Simulation summary

Within strained cells' levels (r2SCAN, without spin-orbit coupling), Se5S [C2] (temperature: 600, bands: hse06, carriers: holes, doping: 19) is found to have a deformation potential E_def of the valence band of 2.0 eV.
Within strained cells' levels (r2SCAN, without spin-orbit coupling), Al₂BiAs [I4̄2d] is found to have a deformation potential E_def of the valence band of 1.8 eV.